{"compound": "antifluorite Be2C", "method": "HSE", "cell volume V (Z = 4) [Å³]": 79.84}
{"compound": "BiBr3", "space_group": "P21/c", "method": "LDA", "cell volume V (Z = 4) [Å³]": 535.4}